DFT results

PdFeTe$_2$ (P$\bar{3}$m1, #164)
functional: r2SCAN+rVV10
total magnetic moment per atom: 0.74 μB/atom

Mn$_3$GeTe$_4$ (I$\bar{4}$2m, #121)
functional: PBEsol
remark: not the ground state
total magnetic moment per atom: 1.71 μB/atom

ScSbO$_4$ (I$\bar{4}$m2, #119)
functional: r2SCAN
total magnetic moment per atom: 0.00 μB/atom

Ca$_2$Ac$_3$NpN$_6$ (P$\bar{1}$, #2)
functional: r2SCAN
total magnetic moment per atom: 0.17 μB/atom

Mn$_2$Ag$_2$AlS$_6$ (C2/m, #12), (010) surface plane, 5.1 Å thin film
functional: PBEsol
total magnetic moment per atom: 0.60 μB/atom

Rb$_3$Pa$_2$S$_5$Cl$_2$ (I4/mmm, #139)
functional: r2SCAN+rVV10
total magnetic moment per atom: 0.00 μB/atom

RuNiCoGa (F$\bar{4}$3m, #216)
functional: PBEsol
total magnetic moment per atom: 0.51 μB/atom

KMgNiCl6 (C2)
functional: r2SCAN+U+rVV10
total magnetic moment per atom: 0.00 μB/atom